DFT (r2SCAN) run on intermetallic Ti10Sn3Bi3 [#189] finished: plasma frequency = 1.86 eV, Fermi-surface rms average of vF = 2.09 ×10⁵ m/s, ρλ = 32.3 ×10⁻¹⁶ Ω m², lowest plasma frequency ωp = 1.41 eV, largest intraband plasma frequency = 2.53 eV, resistivity–mean free path product along the best axis = 18.3 ×10⁻¹⁶ Ω m²
DFT (r2SCAN) run on Ba2HfO4 [I4/mmm], (001) surface, ending in O over Ba, from the bulk band edges finished: E_vac − E_CBM = 0.0 eV